When scheelite-type zirconium germanate is calculated with SevenNet-l3i5 (machine-learned potential), the volume of the unit cell (Z = 4) is 260.3 Å³.
We ran PET-OMAD-S (machine-learned potential) on PdCd3 [Pm-3m] and found that its unit cell volume is 72.20 Å³ and its number of formula units Z is 1.
When rhombohedral C4Cl3CoO4Pb [No. 146] is calculated with LDA, the unit cell volume (hexagonal axes, Z = 3) is 711.1 Å³.
We ran r2SCAN+D3(BJ) on monoclinic trisulfur dichloride [No. 14] and found that its unit cell volume is 467.9 Å³ and its number of atoms in the cell is 20.
When tetragonal ZnPt2Ba2I2 [No. 139] is calculated with r2SCAN+rVV10, the conventional cell volume is 433.0 Å³ and the number of formula units Z is 2.
When tetragonal Ag3Sc2 [No. 139] is calculated with SevenNet-0 (machine-learned potential), the unit cell volume (10 atoms) is 198.1 Å³.
We ran r²SCAN on kesterite Cu2ZnSiS4 [I-4] and found that its unit-cell volume (Z = 2) is 286.5 Å³.
When hexagonal Sn3YN4 [No. 194] is calculated with HSE06, the cell volume V (Z = 2) is 229.8 Å³.
When orthorhombic chromium(III) fluoride [No. 62] is calculated with r2SCAN+U, the cell volume is 404.5 Å³, the number of atoms in the cell is 32 and the volume per atom is 12.64 Å³.
When tetragonal PtPd2Se3 [No. 135] is calculated with r²SCAN, the cell volume V is 965.8 Å³ and the number of atoms in the cell is 48.
We ran r²SCAN on cubic Rh6Y2BC [No. 225] and found that its unit cell volume (40 atoms) is 577.2 Å³.
We ran r²SCAN on Pa2TeS [R-3m] and found that its unit cell volume (hexagonal axes) is 297.5 Å³ and its number of atoms in the cell is 12.
We ran r2SCAN+rVV10 on tetragonal ScLa2Te2S2 [No. 139] and found that its cell volume is 380.1 Å³ and its number of formula units Z is 2.
We ran PET-OMat-S (machine-learned potential) on Re2N [P63/mmc] and found that its unit-cell volume (Z = 2) is 69.98 Å³.
We ran HSE06 on tetragonal aluminum tantalate [No. 109] and found that its unit cell volume is 247.0 Å³ and its number of formula units Z is 4.
We ran LAK on tetragonal ZrTa2Mg [No. 99] and found that its unit cell volume is 83.20 Å³ and its number of formula units Z is 1.